DFT results

RbFe(SO₄)₂ in P3̄, 300 K
functional: r²SCAN+U
median speed (heat carriers along the best direction): 2.0 km/s

Li₆AtBr₅ in C2/m
functional: r²SCAN + spin-orbit coupling
valence spin splitting: 0.00 meV
valence spin splitting coefficient α: 0.00 eV Å
conduction spin splitting: 0.00 meV
conduction spin splitting coefficient α: 0.00 eV Å

Hf2TiAs3 in P-3m1
functional: r²SCAN
volume: 19.1 Å³/atom

ZnPtV₂O₈ in Pnnm
functional: r²SCAN+U
net magnetic moment: 0.00 μB/atom

TaCo₂Ru in P4/mmm
functional: r²SCAN
net magnetic moment: 0.00 μB/atom

NaAg₂TlSe₂ in P3̄m1
functional: TPSSh
calculated band gap: 0.50 eV

Nb₄O₅ (100)/Ni₂B (101)
functional: r²SCAN+rVV10
work of separation: 3.88 J/m²
shortest distance across: 1.89 Å
contact potential: -0.69 eV

NaTl2NpS4 in P2/m
functional: r²SCAN+rVV10
hole mass (at 7° from the normal to the ab plane): 0.35 m_e
hole mass (along b): 1.3 m_e
hole mass (at 7° from a): 3.0 m_e

AgMg₂GaS₄ in I4̄2m, (112) facet
functional: r²SCAN
surface energy: 0.75 J/m2

InF₃ (011̄2)/Ga₂AsP (100) [zincblende (110)]
functional: r²SCAN+rVV10
work of separation: 0.823 J/m²
shortest distance across: 1.90 Å
interface dipole: 0.224 eV

ordered V₃In₀.₅Ga₀.₅ in Pm3̄
functional: r²SCAN
largest atomic moment: 1.38 μB
magnetisation: 0.00 T
size of the spin polarisation at Fermi level: 0.00 %
lead of parallel spins over the best other order: -59 meV per magnetic atom

CoTiO₃ (cobalt titanate) in R3̄
functional: r²SCAN
shear modulus: 75 GPa
Young's modulus: 201 GPa

Pt2Au3 in R-3m, +2% biaxial strain in the (0001) plane, other dimensions held
functional: MACE-MPA-0 (machine-learned potential)
lowest optical phonon at the zone centre (negative if imaginary): 28.93 cm⁻¹

Ba₃CrO₆ in Cmc2₁
functional: r²SCAN
field gradient Vzz (Cr): -1.91 ×10²¹ V/m²
field gradient's asymmetry (Cr): 0.09
quadrupole coupling size (Cr): 6.93 MHz
highest NQR line (Cr): 3.47 MHz

Pd₁₂Cu₆Sn in R3̄
functional: r²SCAN
volume: 14.2 Å³/atom

Mg₂In₂Se₅ in P3̄m1, interstitial H atom (Hᵢ), defect formation energy minimized over growth conditions
functional: r²SCAN+rVV10 with HSE06 band edges
formation energy with Fermi level in mid gap: 1.03 eV

LaAg₅F₈ in I4̄m2
functional: r²SCAN
energy above hull: 41 meV/atom
cohesive energy: 3.88 eV/atom
density: 6.45 g/cm³

AgZnPdF₆ in C2/c
functional: r²SCAN
vibrational free energy (50 K): 43 meV/atom
vibrational free energy (100 K): 40 meV/atom
vibrational free energy (200 K): 24 meV/atom
vibrational free energy (298 K): -2 meV/atom
vibrational free energy (600 K): -120 meV/atom
vibrational free energy (1000 K): -335 meV/atom

GeClBr in Pnma, at the lattice parameters of GeClI
functional: LDA
calculated band gap: 2.42 eV

Rh₅Pt₄ in I4/mmm, (001) facet, 7.7 Å thick layer
functional: r²SCAN+SOC
density of states within about 0.2 eV of the Fermi level: 1.639 states/eV per atom

Rh2O3(II)-type alumina, C replacing O (CO), 8d site (0.15, 0.39, 0.4)
functional: HSE
transition level above valence band (+4/+3): 2.48 eV
transition level below conduction band (+4/+3): 5.01 eV
transition level above valence band (+1/0): 3.39 eV
transition level below conduction band (+1/0): 4.10 eV
transition level above valence band (0/-1): 3.44 eV
transition level below conduction band (0/-1): 4.05 eV

Y4P2SeS in P2/m
functional: r²SCAN
remark: metallic, and in good metals electrons carry most of the heat
bulk over shear modulus: 1.50
longitudinal sound speed: 5.90 km/s
transverse sound speed: 3.50 km/s
mean sound speed: 3.88 km/s
Debye temperature: 407 K
minimum lattice thermal conductivity: 0.89 W/(m K)

Sc₃CS₂ in C2/m
functional: r²SCAN
elastic constant (C11): 241 GPa
elastic constant (C12): 57.6 GPa
elastic constant (C13): 66.7 GPa
elastic constant (C22): 242 GPa
elastic constant (C23): 65.5 GPa
elastic constant (C33): 221 GPa

ScSbTe₃ in R3m, temperature: 300
functional: Boltzmann equation in the hybrid HSE06+D3
mean width of the phonons, as a share of their frequency, at 300 K by the Boltzmann equation in HSE06: 1.21 %
share of the lattice thermal conductivity that is tunnelling between modes at 300 K by the Boltzmann equation in HSE06: 1.73 %

CaLaNO in R3m
functional: HSE
calculated smallest direct gap: 2.900 eV

Tl₂Pb₂Te₃ in R3̄m
functional: optB86b-vdW
net magnetic moment: 0.00 μB/atom

SrCrF4 in I4/mcm
functional: r²SCAN+U
energy above hull: 0.0 meV/atom
density: 4.07 g/cm³
expt.: SrCrF4 (I-4c2): density 4.07 g/cm³ (X-ray density, X-ray diffraction)

Zr₂Ir₃CuSi₄ in P4̄m2, biaxial ε_∥ = +3%, (001) plane
functional: LDA
calculated band gap: 0.00 eV

K6CdF8 in Fm-3m
functional: r²SCAN
mean on site force constant (K): 50 N/m
mean on site force constant (Cd): 173 N/m
mean on site force constant (F): 56 N/m

Mg₃PdAu₁₂ in P4/mmm
functional: r²SCAN
shear modulus: 26.6 GPa
Young's modulus: 74.9 GPa
Poisson ratio: 0.41
density: 15.4 g/cm³
hydrostatic bulk modulus: 134 GPa
universal anisotropy index: 0.52

Cs₂MnFe(CN)₆ (cesium manganese ferrocyanide) in Fm3̄m
functional: r²SCAN
nearest neighbours (C–N): 1.17 Å
nearest neighbours (Fe–C): 1.88 Å
nearest neighbours (Mn–N): 2.20 Å
nearest neighbours (Cs–N): 3.73 Å

ZnBe3Se4 in P-43m, Li on Zn's site
functional: r²SCAN with HSE06 band edges
remark: further charges may be stable
emission width at 300 K (electron capture at charge 0): 0.40 eV